DFT results

## CuIr2Sc4Mg in R-3m, neutral V_Ir defect, 32-atom cell, from the pure elements
r²SCAN+SOC results
remark: doubtful: it includes the strain energy of another functional's geometry
energy of formation: 3.5 eV

## Gd2Pt in Pnma, (010) surface
DFT-r2SCAN results
work function φ: 3.2 eV

## Sn3Zn3Cu6Se4S8 in Cm, Cr_Cu defect
r²SCAN, against HSE06's band edges results
donor CTL below the CB minimum: 0.18 eV
energy separation between the deepest defect level and the nearest band edge: 0.18 eV
defect luminescence band maximum: 0.64 eV
classical capture barrier: 1.04 eV

## CaMgS2O8 in P-3m1
DFT-r2SCAN results
remark: has imaginary modes; without LO-TO splitting
ω_max(Γ): 1215 cm^-1

## RbMg(NH)(NH2) in Pnma
DFT-HSE06 results
calculated E_g (direct): 3.18 eV
calculated E_g^SOC: 3.18 eV

## GeSi5 in P3m1
DFT-PBEsol results
minimum optical phonon frequency ω_min at the Γ point (imaginary modes negative): 82.11 cm^-1
directionally averaged lattice thermal conductivity κ_L at 300 K: 59.22 W/m-K
phonon thermal conductivity perpendicular to the c-axis at 300 K: 66.15 W/m-K
κ_L,c(300 K): 45.36 W/m-K
Tr(κ_L)/3 at 300 K with zero isotopic mass variance: 65.78 W/m-K

## Na6TlBr8 in Fm-3m
r²SCAN+rVV10 results
magnitude of the spin contribution to the thallium magnetic moment in the presence of SOC: 0.22 μB

## AlGeO3 in P-31m
DFT-HSE06 results
calculated E_g (direct): 3.92 eV

## HgAg2K2Cl6 in C2/m
r²SCAN+rVV10 results
E above hull: 45 meV/atom
cohesive energy of the solid: 2.81 eV/atom
density: 4.07 g/cm³
formation enthalpy with spin-orbit coupling: -1.276 eV/atom

## PdSi64 in R-3m
DFT-HSE06 results
calculated band-gap energy: 0.9 eV

## RbCrUO6 in P21/c
r²SCAN+U results
electron effective mass along the b axis: 18 m_0

## Al3Fe3Ge2 in P-1
DFT-r2SCAN results
density: 6.02 g/cm³
energy relative to the most stable decomposition products: 153 meV/atom
cohesive energy of the solid: 4.10 eV/atom
DOS at the Fermi level: 0.36 per eV per atom

## CrGaCoO4 in P4_122
r²SCAN+U results
density of states effective mass for electrons: 1.8 m_0
effective density of states in the conduction band at 300 K: 6.3e+19 cm^-3
CB1–CB2 separation within the CBM spin channel: 0.00 eV
energy separation to the opposite-spin conduction band minimum: 0.24 eV
hole effective mass m_h*: 6.7 m_0
valence band DOS mass: 7.4 m_0

## Ti6Sn2O in Fm-3m, (111) surface, 9.5 Å film
DFT (LDA) results
work function φ: 4.1 eV

## La3Ag4Sn4 in Immm
DFT-r2SCAN results
unscreened Drude plasma energy: 2.73 eV
minimum unscreened plasma energy over polarizations: 2.14 eV
energy of the lowest-lying plasmon: 12.22 eV
solar-weighted absorptance of an optically thick sample: 50 %
fraction of daylight transmitted by a 10-nm-thick film: 23 %
width of the photon-energy range with hyperbolic dispersion: 0.00 eV

## MnSbSe4 in P2/m, at 600 K
r²SCAN+rVV10 results
phonon frequency at which cumulative κ_lat reaches 50% of the total: 51 cm^-1
phonon frequency at which cumulative κ_lat reaches 90% of the total: 99 cm^-1